DFT results

crystal  space group  method  Rashba-like share of the spin pattern at the top of the valence band (HSE06 hybrid functional) [%]
Ba2SnSbN  R3m, No. 160  HSE06 with spin-orbit coupling  0.00